{"compound": "Er2O2(SO4)", "space_group": "C2/c", "method": "r2SCAN", "conventional cell volume [Å³]": 409.0, "number of atoms in the cell": 36}
{"compound": "HgSiNP", "space_group": "P3m1", "method": "PET-OMat-S (machine-learned potential)", "conventional cell volume [Å³]": 70.77, "number of atoms in the cell": 4}
{"compound": "Cu₆Si₈CO₂₂F₄", "space_group": "P1̄", "method": "r²SCAN+U+rVV10", "conventional cell volume (41 atoms) [Å³]": 519.9}
{"compound": "GdMoB4", "space_group": "Pbam", "method": "r2SCAN", "conventional cell volume [Å³]": 257.5, "number of formula units Z": 4}
{"compound": "Y₂AgGa", "space_group": "P4/mmm", "method": "PBEsol", "conventional cell volume [Å³]": 89.97, "number of formula units Z": 1}
{"compound": "ordered ZnS₀.₅Se₀.₅", "space_group": "P6₃mc", "method": "PBEsol", "conventional cell volume (8 atoms) [Å³]": 165.7}
{"compound": "MgBeSi₂As₄", "space_group": "I4̄", "method": "PBEsol", "conventional cell volume (16 atoms) [Å³]": 335.9, "volume per atom [Å³]": 20.99}
{"compound": "TaNbN₂", "space_group": "Imm2", "method": "PBE", "conventional cell volume [Å³]": 87.07, "number of formula units Z": 2}